Computed values

crystal & space group & method & average V-site bond length (first coordination sphere) [Å] \\
\hline
Ta$_{2}$NbW$_{2}$V$_{4}$ & C2/m, no. 12 & DFT (r2SCAN) & 2.813 \\